{"compound": "β-O2Pb", "space_group": "P4_2/mnm", "system": "evaluated at temperature T = 600 K", "method": "r²SCAN", "phonon thermal conductivity along the a axis [W m-1 K-1]": 5.4, "phonon thermal conductivity along b [W m-1 K-1]": 5.4, "phonon thermal conductivity parallel to c [W m-1 K-1]": 6.4}
{"compound": "AlGaSb2", "space_group": "P-4m2", "system": "evaluated at temperature T = 300 K", "method": "r2SCAN+rVV10", "lattice thermal conductivity κ_L [W m-1 K-1]": 42, "phonon thermal conductivity of the isotopically pure crystal [W m-1 K-1]": 43, "lattice thermal conductivity of a polycrystal with 100 nm grains [W m-1 K-1]": 9.7, "thermal diffusivity of the lattice [mm²/s]": 31, "ρc_v [MJ/(m³ K)]": 1.34, "heat-capacity-weighted anharmonic phonon linewidth as a percentage of frequency": 0.42}
{"compound": "NbO6TaZn", "space_group": "P2_12_12", "system": "evaluated at temperature T = 600 K", "method": "r²SCAN", "lattice thermal conductivity κ_L [W m-1 K-1]": 2.3, "phonon thermal conductivity of the isotopically pure crystal [W m-1 K-1]": 2.3, "lattice thermal conductivity of a polycrystal with 100 nm grains [W m-1 K-1]": 2.1, "thermal diffusivity of the lattice [mm²/s]": 0.68, "ρc_v [MJ/(m³ K)]": 3.35, "heat-capacity-weighted anharmonic phonon linewidth as a percentage of frequency": 5.0}
{"compound": "WMoTe3Se", "space_group": "P3m1", "system": "at 300 K", "method": "r2SCAN+rVV10", "lattice thermal conductivity κ_L [W m-1 K-1]": 21, "phonon thermal conductivity of the isotopically pure crystal [W m-1 K-1]": 22, "lattice thermal conductivity of a polycrystal with 100 nm grains [W m-1 K-1]": 9.6, "thermal diffusivity of the lattice [mm²/s]": 13, "ρc_v [MJ/(m³ K)]": 1.61, "heat-capacity-weighted anharmonic phonon linewidth as a percentage of frequency": 0.34}
{"compound": "BiGeTe3", "space_group": "C2/m", "system": "evaluated at temperature T = 300 K", "method": "r2SCAN+rVV10", "phonon thermal conductivity along the a axis [W m-1 K-1]": 0.43, "phonon thermal conductivity along b [W m-1 K-1]": 1.2, "phonon thermal conductivity parallel to c [W m-1 K-1]": 1.7}
{"compound": "Ba2SnBiAs", "space_group": "P21/m", "system": "at 300 K", "method": "r2SCAN+rVV10", "remark": "metallic, and in good metals electrons carry most of the heat; the lattice part leaves out scattering by electrons, so may be too high", "phonon thermal conductivity along the a axis [W m-1 K-1]": 0.42, "phonon thermal conductivity along b [W m-1 K-1]": 0.78, "phonon thermal conductivity parallel to c [W m-1 K-1]": 0.38}
{"compound": "MgO4Se", "space_group": "Pnma", "system": "evaluated at temperature T = 300 K", "method": "r²SCAN", "lattice thermal conductivity κ_L [W m-1 K-1]": 3.0, "phonon thermal conductivity of the isotopically pure crystal [W m-1 K-1]": 3.0, "lattice thermal conductivity of a polycrystal with 100 nm grains [W m-1 K-1]": 2.4, "thermal diffusivity of the lattice [mm²/s]": 1.3, "ρc_v [MJ/(m³ K)]": 2.37, "heat-capacity-weighted anharmonic phonon linewidth as a percentage of frequency": 3.8}
{"compound": "KBaB5O9", "space_group": "P21/c", "system": "at 300 K", "method": "r²SCAN", "phonon thermal conductivity along the a axis [W m-1 K-1]": 2.2, "phonon thermal conductivity along b [W m-1 K-1]": 1.6, "phonon thermal conductivity parallel to c [W m-1 K-1]": 0.85}